DFT results

| Crystal | Symmetry | System | Theory | Magnetic-ion contribution to the states at the poorer edge of the DMFT gap (0 if there is no gap or a wide band sets it) [%] |
|---|---|---|---|---|
| CoNi₆Zn | Fm3̄m, No. 225 | double counting: fixed, kelvin: 600 | PBEsol+DMFT at 600 K with a fixed double counting | 0.00 |